We ran PBE on VO2 [Pnma] and found that its magnetic moment is 1.00 μB/formula unit.
When trigonal Pt₃Co₃Mo₄ [P3m1] is calculated with PBEsol (remark: another spin order may be lower), the total spin moment is 4.25 μB/formula unit.
We ran r2SCAN+rVV10 on tetragonal Nd₂SrSe₄ [I4̄2d] (remark: 4f moments left out) and found that its total magnetic moment per formula unit is 0.00 μB.
When tetragonal TaZrN [P4/nmm] is calculated with r2SCAN, the magnetic moment is 0.00 μB/formula unit.
We ran r2SCAN+U on SrCo2(AsO4)2 [P-1] and found that its total magnetic moment is 0.00 μB/formula unit.
When Mn12SiGe3 [Pm-3m] is calculated with r2SCAN (remark: doubtful: the cells may be in different spin or electronic states, so their differences needn't come from the stated change; another spin order may be lower), the total spin moment is 28.67 μB per formula unit.
When cubic PMW [Fm3̄m] is calculated with HSE06, the net moment is 0.00 μB/formula unit.
We ran WC on tetragonal CoIrSc₂ [P4/mmm] and found that its net magnetic moment is 0.25 μB/formula unit.
We ran r2SCAN on trigonal Ir₂SrO₆ [P3̄1m] (remark: other calculations of this phase find no net moment) and found that its net moment is 2.07 μB/formula unit.
When tetragonal AlNi₆Mn [P4/mmm] is calculated with r2SCAN, the total magnetic moment is 6.47 μB/formula unit.
We ran r2SCAN on orthorhombic Ba₅O₄Te [Cmmm] and found that its total magnetic moment is 0.00 μB/formula unit.
When rhombohedral AgGdO₂ [R3̄m] is calculated with HSE06 (remark: other calculations of this phase find no net moment), the net magnetic moment is 7.0 μB per formula unit.
When FePd [P63/mmc] is calculated with SCAN (remark: another spin order may be lower), the total spin moment is 3.32 μB per formula unit.
We ran r2SCAN+rVV10 on orthorhombic Ba₅Sb₂Te [Cmcm] and found that its total magnetic moment is 0.69 μB per formula unit.
We ran r2SCAN on orthorhombic NpSmO₄ [Fddd] (remark: 4f moments left out; the magnetic order is undecided) and found that its total spin moment is 2.00 μB per formula unit.
When Na4CaWN4 [Cm] is calculated with r2SCAN, the net moment per formula unit is 0.00 μB.
When YMnFeGe2 [F222] is calculated with r2SCAN (remark: another spin order may be lower), the magnetic moment is 4.45 μB/formula unit.
We ran r2SCAN on tetragonal AlSrSbO₄ [P4/nmm] and found that its total magnetic moment is 0.00 μB per formula unit.
We ran r2SCAN on orthorhombic Pt₂MgCaNa [Imm2] and found that its net magnetic moment is 0.00 μB per formula unit.
When rhombohedral AgNi [R3̄m] is calculated with LDA (remark: doubtful), the net magnetic moment is 0.13 μB per formula unit.
We ran vdW-DF-cx on tetragonal MnNa₂Ge₂Se₆ [I4/mcm] (remark: in its own antiferromagnetic order) and found that its total spin moment is 0.00 μB per formula unit.
We ran r2SCAN on monoclinic AlZr₂Ge [P2₁/m] and found that its magnetic moment is 0.00 μB/formula unit.
We ran r2SCAN+D4 on monoclinic Li₂H₃IO₆ [Cm] and found that its total magnetic moment per formula unit is 0.00 μB.
We ran r2SCAN on cubic CoTl₂LiF₆ [Fm3̄m] (remark: the magnetic order is undecided) and found that its net moment per formula unit is 4.0 μB.
When Ge7Si5 [P31m] is calculated with HSE06, the net moment is 0.00 μB/formula unit.
When cubic Rh₃ZrB [Pm3̄m] is calculated with r2SCAN, the net magnetic moment is 0.00 μB per formula unit.
We ran r2SCAN on MnFe2Pt3Ni6 [Pmm2] (remark: another spin order may be lower) and found that its magnetic moment is 15.76 μB per formula unit.
When tetragonal YSbTe [P4/nmm] is calculated with r2SCAN+rVV10, the total spin moment per formula unit is 0.00 μB.
We ran r2SCAN on hexagonal Mn₆ZrGe₆ [P6/mmm] and found that its total magnetic moment per formula unit is 0.00 μB.
We ran r2SCAN+rVV10 on trigonal Bi₄Mg₃La₂ [P3̄m1] and found that its total spin moment is 0.00 μB/formula unit.
We ran r2SCAN on hexagonal ZrB₂P₂ [P6̄m2] and found that its net magnetic moment is 0.00 μB per formula unit.
When monoclinic HgAg₂GeF₈ [P2] is calculated with r2SCAN+D4, the net magnetic moment is 0.00 μB per formula unit.